Calculated properties

crystal & space group & system & theory & remark & enthalpy of formation [eV atom⁻¹] & experimental value \\
\hline
Hf$_2$MoB$_6$ & P6/mmm & - & DFT-r2SCAN & - & -0.79 & - \\
Eu5Mn2O12 & C2/m & - & DFT-r2SCAN & - & -2.77 & - \\
KAlBi & C2/c & - & DFT-r2SCAN & - & -0.29 & - \\
Sc$_4$CO$_2$N & I4/mmm & - & DFT-r2SCAN & - & -2.45 & - \\
chalcopyrite CdSnP2 & I-42d & - & DFT-r2SCAN & - & -0.18 & formation enthalpy = -89.8 kJ/mol, or -0.233 eV/atom \\
Mg2PbH6 & P-31m & - & PET-MAD-S 1.6 (machine-learned potential) & - & 0.06 & - \\
CuAu-ordered AISe & - & - & DFT-PBEsol & - & -0.36 & AgInSe2 (I-42d): formation enthalpy = -241.8 kJ/mol \\
Hg$_2$Mg$_3$S$_4$Se & I$\bar{4}$m2 & - & PET-MAD-S 1.6 (machine-learned potential) & - & -1.05 & - \\
Mg$_2$Cd$_2$Se$_3$S & Imm2 & - & DFT-r2SCAN & - & -1.08 & - \\
Li2MnBr2Cl2 & Cmmm & 1 + 1 superlattice & SevenNet-l3i5 (machine-learned potential) & - & -1.43 & - \\
ZnGaCrO$_4$ & Imma & - & r²SCAN+U & - & -2.17 & - \\
Ag$_3$NbS$_4$ & I$\bar{4}$3m & - & r²SCAN+rVV10 & - & -0.49 & - \\
CaTi2O4-type triiron tetraoxide & - & - & r²SCAN+U & - & -1.56 & Fe3O4 (cubic, Fd-3m): formation enthalpy = -1118 kJ/mol \\
Ba$_7$Ge$_3$N$_2$ & Cmmm & - & DFT-r2SCAN & - & -0.56 & - \\
Tl2AlGaS4 & I-42m & - & DFT-r2SCAN & - & -0.85 & - \\
Hf$_3$ScTa$_4$Ga$_4$ & I4mm & - & PET-OMat-S (machine-learned potential) & - & -0.34 & - \\
In$_3$Al$_3$NP$_5$ & P3m1 & - & LAK & doubtful: it includes the strain energy of another functional's geometry & -0.48 & - \\
GaAlNAs & Pmn2$_1$ & - & PBEsol+D4 & - & -0.35 & - \\
Pd$_3$AuAl$_4$ & R3 & - & DFT-r2SCAN & - & -0.80 & - \\
ScMnIn$_5$ & P4/mmm & - & DFT-r2SCAN & - & -0.24 & - \\
SrMg$_2$TcN$_4$ & Pmn2$_1$ & - & DFT-r2SCAN & - & -0.76 & - \\
YAu$_6$Si$_2$ & P4/mmm & - & DFT-r2SCAN & - & -0.36 & - \\
CsRhF5 & Imma & - & DFT-r2SCAN & - & -2.18 & - \\
PbAuAsO$_4$ & P2/c & - & DFT-r2SCAN & - & -1.13 & - \\